Simulation summary

With HSE06+D3, we obtain for chalcopyrite-type zinc germanium diphosphide a unit cell volume (16 atoms) of 310.1 Å³ and a volume per atom of 19.38 Å³.
Calculations on B2 RuAl (Pm-3m) with rVV10 yield a unit cell volume (Z = 1) of 27.56 Å³.
Calculations on LaMg2Ga (Cmcm) with r2SCAN meta-GGA yield a unit cell volume of 394.2 Å³ and a number of formula units Z of 4.
With DFT (PBEsol), we obtain for InGa2P3 (Imm2) a unit cell volume of 260.9 Å³ and a number of atoms in the cell of 12.
Calculations on SrCaTi2SnO8 (Cm) with r2SCAN meta-GGA yield a unit cell volume of 348.7 Å³ and a number of atoms in the cell of 26.
Calculations on AuSiAs (R3m) with r²SCAN+rVV10 yield a unit cell volume (hexagonal axes, 9 atoms) of 200.4 Å³.
Calculations on CaCdF4 (R-3m) with DFT-LDA yield a unit cell volume (hexagonal axes, Z = 3) of 223.6 Å³.
Calculations on C8H18N2O4 (C2/m) with vdW-DF yield a unit cell volume of 554.7 Å³ and a number of formula units Z of 2.
With optPBE-vdW, we obtain for Lu2ZnSi2 (Immm) a unit cell volume of 193.0 Å³ and a number of atoms in the cell of 10.
Calculations on Rb2Hg6S7 (P4_2nm) with r²SCAN+rVV10 yield a unit cell volume (Z = 2) of 795.6 Å³.
Calculations on antifluorite Na2S (Fm-3m) with DFT (PBEsol) yield a unit cell volume of 273.4 Å³, a number of formula units Z of 4 and a volume per atom of 22.79 Å³.
With SevenNet-l3i5 (machine-learned potential), we obtain for TiPd2NiGe2 (P-4m2) a unit cell volume of 89.13 Å³ and a number of atoms in the cell of 6.